Within r2SCAN+rVV10, Tl3SeI (P63/mmc) is found to have a field gradient Vzz (Tl) of 22.2 ×10²¹ V/m², a field gradient's asymmetry (Tl) of 0.95, a field gradient Vzz (Se) of -2.81 ×10²¹ V/m², a field gradient's asymmetry (Se) of 0.00, a field gradient Vzz (I) of -8.40 ×10²¹ V/m² and a field gradient's asymmetry (I) of 0.00.
RbLiMg(BH4)4 (Aea2) was studied in r2SCAN, where its field gradient Vzz (Rb) equals 1.39 ×10²¹ V/m², its field gradient's asymmetry (Rb) equals 0.40, its quadrupole coupling size (Rb) equals 4.47 MHz, its highest NQR line (Rb) equals 2.29 MHz, its field gradient Vzz (Li) equals -0.062 ×10²¹ V/m² and its field gradient's asymmetry (Li) equals 0.57.
Within r2SCAN+rVV10, FrKNaBi (P-3m1) is found to have a field gradient Vzz (Fr) of -0.93 ×10²¹ V/m², a field gradient's asymmetry (Fr) of 0.00, a field gradient Vzz (K) of -0.57 ×10²¹ V/m², a field gradient's asymmetry (K) of 0.00, a quadrupole coupling size (K) of 0.836 MHz and a highest NQR line (K) of 0.418 MHz.
Within r2SCAN, tetragonal intermetallic TiWMn2 (P4/mmm, No. 123) is found to have a field gradient Vzz (Ti) of -0.05 ×10²¹ V/m², a field gradient's asymmetry (Ti) of 0.00, a quadrupole coupling size (Ti) of 0.289 MHz, a highest NQR line (Ti) of 0.062 MHz, a field gradient Vzz (W) of 0.64 ×10²¹ V/m² and a field gradient's asymmetry (W) of 0.00.
orthorhombic ZrV3B4 (zirconium vanadium boride) (Pmm2, No. 25) was studied in r2SCAN, where its field gradient Vzz (Zr) equals 0.65 ×10²¹ V/m², its field gradient's asymmetry (Zr) equals 0.20, its quadrupole coupling size (Zr) equals 2.77 MHz and its highest NQR line (Zr) equals 0.823 MHz.
ZrNi2ZnAl4 (I4/mmm) was studied in r2SCAN, where its field gradient Vzz (Zr) equals 0.44 ×10²¹ V/m², its field gradient's asymmetry (Zr) equals 0.00, its quadrupole coupling size (Zr) equals 1.86 MHz, its highest NQR line (Zr) equals 0.557 MHz, its field gradient Vzz (Ni) equals -2.23 ×10²¹ V/m² and its field gradient's asymmetry (Ni) equals 0.00.
Within r2SCAN, Sr3SbO6 (R-3) is found to have a field gradient Vzz (Sr) of 3.47 ×10²¹ V/m², a field gradient's asymmetry (Sr) of 0.75, a quadrupole coupling size (Sr) of 25.6 MHz and a highest NQR line (Sr) of 4.06 MHz.
C10H12CdCl2CuN4O7 (P-1) was studied in r2SCAN+rVV10, where its field gradient Vzz (Cu) equals -12.0 ×10²¹ V/m², its field gradient's asymmetry (Cu) equals 0.34, its quadrupole coupling size (Cu) equals 63.7 MHz, its highest NQR line (Cu) equals 32.5 MHz, its field gradient Vzz (Cd) equals 1.76 ×10²¹ V/m² and its field gradient's asymmetry (Cd) equals 0.85.